Calculations on monoclinic In3AsSe3 (space group Cm, monoclinic) with r2SCAN + SOC (remark: The undoped crystal's own electrons and holes change the coefficient by 10 μV/K or more up to 10¹⁸ per cm³ at 600 K and up to 10¹⁹ at 900 K, and the second set's often at heavier doping and lower temperature too. Those values, of which some even have their sign reversed, hang on the gap, and on giving electrons and holes the same relaxation time. r2SCAN usually makes a gap too narrow. HSE06 gives these bands a gap of 0.91 eV) yield a undoped carriers of each sign (300 K) of 1.1e+15 per cm³, a undoped carriers of each sign (600 K) of 2.8e+17 per cm³ and a undoped carriers of each sign (900 K) of 2.3e+18 per cm³.